Computed values

revTPSS run on AlBN2 (space group Pmm2) finished: hole conductivity effective mass (directional harmonic mean) = 1.631 m_e
rev-vdW-DF2 run on alpha-KrF2, under 0.5 GPa pressure (remark: doubtful) finished: hole conductivity effective mass (directional harmonic mean) = 3.035 m_e
DFT-LDA run on TaAu3Se2Te2 (space group Cmm2) finished: hole conductivity effective mass (directional harmonic mean) = 0.277 m_e
r2SCAN+D3(BJ) run on C10H24Cu2N4O8 (space group P-1) (remark: not the ground state; doubtful) finished: hole conductivity effective mass (directional harmonic mean) = 3.447 m_e
HSE06 hybrid DFT run on MgCaRbCsSb2 (space group Pmm2), 1:1 superlattice finished: hole conductivity effective mass (directional harmonic mean) = 0.764 m_e
WC run on Al2Te3 (space group I41md) finished: hole conductivity effective mass (directional harmonic mean) = 0.369 m_e
DFT (PBEsol) run on Ga4Ca3Sr3As8 (space group C2) finished: hole conductivity effective mass (directional harmonic mean) = 0.194 m_e, polycrystalline shear modulus in the Voigt-Reuss-Hill approximation = 26.96 GPa, E_Hill = 68.29 GPa, highest Γ-point phonon frequency of the simulation cell = 251.1 1/cm, formation energy referenced to the C2/c phases of Ca3Ga2As4 and Sr3Ga2As4 = 5.754 meV/atom, Poisson's ratio νH in the Hill approximation = 0.267
r2SCAN meta-GGA run on ScCsH2P2O8 (space group P21/c), uniaxially strained by +3% along [100] (remark: doubtful) finished: hole conductivity effective mass (directional harmonic mean) = 4.098 m_e
PBEsol+D3(BJ) run on CdSiN2 (space group I-42d) finished: hole conductivity effective mass (directional harmonic mean) = 0.995 m_e
r2SCAN meta-GGA run on SnMn2O4 (space group Cmmm) (remark: doubtful) finished: hole conductivity effective mass (directional harmonic mean) = 1.136 m_e
r2SCAN+rVV10 run on C10H14N4NiO10 (space group P-1), at 6 GPa (remark: doubtful) finished: hole conductivity effective mass (directional harmonic mean) = 7.960 m_e
r2SCAN meta-GGA run on CaSn2S3 (space group I4/mmm) finished: hole conductivity effective mass (directional harmonic mean) = 0.087 m_e
r2SCAN+D3(BJ) run on COTe (space group R3m), uniaxially strained by +2% along [11-20], zero transverse strain (remark: doubtful) finished: hole conductivity effective mass (directional harmonic mean) = 1.593 m_e
DFT (PBEsol) run on GaAl3As3Bi (space group R3m) (remark: doubtful: the gap is so narrow that the bands may be inverted) finished: hole conductivity effective mass (directional harmonic mean) = 0.089 m_e
r2SCAN meta-GGA run on WLiKO4 (space group I-4) (remark: doubtful) finished: hole conductivity effective mass (directional harmonic mean) = 6.505 m_e
AM05 run on Al3In3P4As2 (space group P3m1), (0001) in-plane biaxial strain of +3%, no out-of-plane cell relaxation finished: hole conductivity effective mass (directional harmonic mean) = 0.203 m_e
r2SCAN+D3(BJ) run on TiSOCl6 (space group P-1), under biaxial strain of -1% in the (001) plane finished: hole conductivity effective mass (directional harmonic mean) = 2.473 m_e, energy difference ΔE with respect to the unstrained lattice = 0.447 meV/atom, mean in-plane stress (negative in compression) = -0.173 GPa
r2SCAN meta-GGA run on Zn2Ga3AlO8 (space group R-3m), +1.8% shear strain between [1-100] and [0001] (remark: doubtful) finished: hole conductivity effective mass (directional harmonic mean) = 1.804 m_e
rev-vdW-DF2 run on Zr3S2Se4 (space group P3m1) (remark: doubtful: the gap is so narrow that the bands may be inverted) finished: hole conductivity effective mass (directional harmonic mean) = 0.257 m_e
DFT (PBEsol) run on MgZnCd5Te7 (space group Cm) finished: hole conductivity effective mass (directional harmonic mean) = 0.199 m_e, polycrystalline shear modulus in the Voigt-Reuss-Hill approximation = 14.70 GPa, E_Hill = 39.43 GPa, highest Γ-point phonon frequency of the simulation cell = 253.0 1/cm, formation energy referenced to the Imm2 phases of Mg2Cd5Te7 and Zn2Cd5Te7 = 1.146 meV/atom, Poisson's ratio νH in the Hill approximation = 0.341
r2SCAN+D3(BJ) run on In6TeSe2S3 (space group P3m1) finished: hole conductivity effective mass (directional harmonic mean) = 0.319 m_e, 50th-percentile optical transition energy = 4.603 eV
AM05 run on SnAlO3 (space group P-31m) finished: hole conductivity effective mass (directional harmonic mean) = 0.493 m_e
optB86b-vdW run on Po3Se2S4 (space group P1) finished: hole conductivity effective mass (directional harmonic mean) = 0.277 m_e
DFT (PBEsol) run on Ba2InO3Br (space group P4/nmm) finished: hole conductivity effective mass (directional harmonic mean) = 0.883 m_e, polycrystalline shear modulus in the Voigt-Reuss-Hill approximation = 32.29 GPa, E_Hill = 82.26 GPa, stiffness matrix element C11 = 118.2 GPa, stiffness matrix element C12 = 67.08 GPa
HSE06 hybrid DFT run on AlInBeS4 (space group I-4) (remark: doubtful) finished: hole conductivity effective mass (directional harmonic mean) = 0.590 m_e
DFT (PBEsol) run on SrH2PbO2Br2 (space group Cm) finished: hole conductivity effective mass (directional harmonic mean) = 1.644 m_e, polycrystalline shear modulus in the Voigt-Reuss-Hill approximation = 12.40 GPa, E_Hill = 32.69 GPa, Poisson's ratio νH in the Hill approximation = 0.318, polycrystalline longitudinal sound velocity = 2.938 km/s, shear sound speed (polycrystalline) = 1.518 km/s
rev-vdW-DF2 run on AgSbO2 (space group Pma2) finished: hole conductivity effective mass (directional harmonic mean) = 1.682 m_e, 50th-percentile optical transition energy = 4.706 eV
AK13 run on Sr2SiO4 (space group Fddd) (remark: doubtful) finished: hole conductivity effective mass (directional harmonic mean) = 2.723 m_e
DFT (PBEsol) run on CaRaBaSO6 (space group F-43m) (remark: doubtful) finished: hole conductivity effective mass (directional harmonic mean) = 2.202 m_e
AK13 run on SeOI2 (space group Pmmn) finished: hole conductivity effective mass (directional harmonic mean) = 0.574 m_e
rev-vdW-DF2 run on CuNCO (space group P21/m) finished: hole conductivity effective mass (directional harmonic mean) = 1.679 m_e, polycrystalline shear modulus in the Voigt-Reuss-Hill approximation = 6.29 GPa, E_Hill = 16.38 GPa, Poisson's ratio νH in the Hill approximation = 0.303
BEEF-vdW run on Mo4TeSSe6 (space group Cm) (remark: doubtful) finished: hole conductivity effective mass (directional harmonic mean) = 1.259 m_e